According to r2SCAN+SOC, trigonal samarium(III) hydride [No. 165] (remark: The undoped crystal's own electrons and holes change the coefficient by 10 μV/K or more up to 10¹⁸ per cm³ at 300 K, up to 10¹⁹ at 600 K and up to 10¹⁹ at 900 K, and the second set's often at heavier doping and lower temperature too. Those values hang on the gap, and on giving electrons and holes the same relaxation time. r2SCAN usually makes a gap too narrow. In the DFT code and without spin-orbit coupling, HSE06 gives these bands a gap of 0.43 eV) has an undoped thermopower S at room temperature with relaxation time inversely proportional to the DOS of 118 μV K⁻¹, an undoped thermopower S at 600 K with relaxation time inversely proportional to the DOS of 80 μV K⁻¹ and an undoped thermopower S at 900 K with relaxation time inversely proportional to the DOS of 64 μV K⁻¹.
At the PET-OMat-S (machine-learned potential) level, cubic CaLaAgGa [No. 216] (remark: without LO-TO splitting) shows a highest Γ-point phonon frequency of 164 cm-1.